Computed values

Calculations on FeB-type ZrGe(110) deposited on tetragonal MgSiAs₂(110) with r2SCAN+rVV10 (remark: this method failed a lab check: work of separation) yield a work per unit area to separate the interface into two free surfaces of 1.38 J/m^2.
With r2SCAN+rVV10, we obtain for Pm-3m LaAlO3(100) on I-4 Cu2ZnSnS4(001) a work per unit area to separate the interface into two free surfaces of 1.50 J/m^2, a minimum atom–atom distance between film and substrate of 2.03 Å and a dipole potential step across the interface of -0.484 eV.
Calculations on cubic GaAs(110) deposited on palmierite-type Ba₃V₂O₈(01-12) with r2SCAN+rVV10 yield a work per unit area to separate the interface into two free surfaces of 0.868 J/m^2, a minimum atom–atom distance between film and substrate of 2.02 Å and a dipole potential step across the interface of 2.06 eV.
Calculations on defect chalcopyrite ZnIn₂Te₄(100) deposited on tetragonal MgSiAs₂(101) with r2SCAN+rVV10 yield a work per unit area to separate the interface into two free surfaces of 0.73 J/m^2, a minimum atom–atom distance between film and substrate of 2.38 Å and a dipole potential step across the interface of 0.51 eV.
Calculations on hexagonal Ru(10-11) deposited on rhombohedral Al₂O₃(11-23), lattice match 2 with r2SCAN+rVV10 (remark: this method failed a lab check: work of separation) yield a work per unit area to separate the interface into two free surfaces of 2.50 J/m^2.
Calculations on the Sn(100)/MgWO₄(010) interface with r2SCAN+rVV10 (remark: this method failed a lab check: a work of adhesion's change between two substrates) yield a reversible work per unit area to separate the interface into two free surfaces of 0.380 J/m^2, a Wad (capped at 2γ_metal) of 0.378 J/m^2 and a θc of 111 degrees.
With r2SCAN+rVV10, we obtain for the Mo(110)/polar orthorhombic hafnia-type ZrO₂(210) interface (remark: this method failed a lab check: a work of adhesion's change between two substrates) a reversible work per unit area to separate the interface into two free surfaces of 1.72 J/m^2, a Wad (capped at 2γ_metal) of 1.72 J/m^2 and a θc of 119 degrees.
Calculations on trigonal BaMg₂P₂(0001) deposited on trigonal BaMg₂Sb₂(0001), lattice match 2 with r2SCAN+rVV10 yield a work per unit area to separate the interface into two free surfaces of 0.853 J/m^2, a minimum atom–atom distance between film and substrate of 2.62 Å and a dipole potential step across the interface of -0.595 eV.
With r2SCAN+rVV10, we obtain for cubic NbO(110) deposited on orthorhombic InOF(101) (remark: this method failed a lab check: work of separation) a work per unit area to separate the interface into two free surfaces of 2.13 J/m^2.
With r2SCAN+rVV10, we obtain for Im-3m Na(110) on P42/mnm RuO2(100), fit 2 a work per unit area to separate the interface into two free surfaces of 2.00 J/m^2, a minimum atom–atom distance between film and substrate of 2.20 Å and a CPD of -2.89 eV.
With r2SCAN+rVV10, we obtain for P63/mmc Ru(0001) on Fm-3m CaF2(111) (remark: this method failed a lab check: work of separation) a work per unit area to separate the interface into two free surfaces of 0.583 J/m^2.
Calculations on cubic InAs(110) deposited on cubic CdSe(110) with r2SCAN+rVV10 yield a work per unit area to separate the interface into two free surfaces of 1.13 J/m^2, a minimum atom–atom distance between film and substrate of 2.60 Å and a dipole potential step across the interface of -0.220 eV.
With r2SCAN+rVV10, we obtain for cubic Li₂Te(111) deposited on monoclinic MnPS₃(001) a work per unit area to separate the interface into two free surfaces of 0.23 J/m^2, a minimum atom–atom distance between film and substrate of 2.79 Å and a dipole potential step across the interface of 0.07 eV.
With r2SCAN+rVV10, we obtain for tetragonal HfSiS(001) deposited on tetragonal NiF₂(100) (remark: this method failed a lab check: work of separation) a work per unit area to separate the interface into two free surfaces of 0.25 J/m^2.
With r2SCAN+rVV10, we obtain for P4/mcc NbTe4(100) on I-42d ZnSnAs2(110) (remark: this method failed a lab check: work of separation) a work per unit area to separate the interface into two free surfaces of 0.441 J/m^2.
Calculations on tetragonal Mo₂B(101) deposited on fcc Cu(111), lattice match 2 with r2SCAN+rVV10 yield a work per unit area to separate the interface into two free surfaces of 3.70 J/m^2, a minimum atom–atom distance between film and substrate of 2.21 Å and a CPD of -0.828 eV.
With r2SCAN+rVV10, we obtain for the Na(110)/rock salt-type TaN(001) interface a reversible work per unit area to separate the interface into two free surfaces of 0.870 J/m^2, a Wad (capped at 2γ_metal) of 0.526 J/m^2, a θc of 0 degrees and a film–substrate separation of 2.36 Å.
Calculations on P2/c ScTaO4(010) on I41/a ZrGeO4(001) with r2SCAN+rVV10 yield a work per unit area to separate the interface into two free surfaces of 2.50 J/m^2, a minimum atom–atom distance between film and substrate of 2.14 Å and a dipole potential step across the interface of -0.56 eV.
Calculations on monoclinic BiVO₄(010) deposited on spinel MgSc₂S₄(100) with r2SCAN+rVV10 yield a work per unit area to separate the interface into two free surfaces of 1.18 J/m^2, a minimum atom–atom distance between film and substrate of 1.96 Å and a dipole potential step across the interface of -1.32 eV.
With r2SCAN+rVV10, we obtain for cubic LaCd(110) deposited on orthorhombic Sr₂Nb₂O₇(010) (remark: this method failed a lab check: work of separation) a work per unit area to separate the interface into two free surfaces of 1.49 J/m^2.
Calculations on hexagonal Ta₅N₆(0001) deposited on cubic GaSb(111)B, lattice match 2 with r2SCAN+rVV10 (remark: this method failed a lab check: work of separation) yield a work per unit area to separate the interface into two free surfaces of 1.99 J/m^2.
With r2SCAN+rVV10, we obtain for body-centered tetragonal In(101) deposited on tetragonal TaO₂(100) a work per unit area to separate the interface into two free surfaces of 0.393 J/m^2, a minimum atom–atom distance between film and substrate of 2.39 Å and a CPD of -0.391 eV.
Calculations on Fm-3m YSe(100) on P63/mmc Ti2AlN(0001) with r2SCAN+rVV10 yield a work per unit area to separate the interface into two free surfaces of 2.19 J/m^2, a minimum atom–atom distance between film and substrate of 2.62 Å and a CPD of -2.08 eV.
Calculations on rocksaline MgMoN₂(10-12) deposited on orthorhombic BaTiO₃(100) with r2SCAN+rVV10 yield a work per unit area to separate the interface into two free surfaces of 1.70 J/m^2, a minimum atom–atom distance between film and substrate of 1.92 Å and a dipole potential step across the interface of 0.27 eV.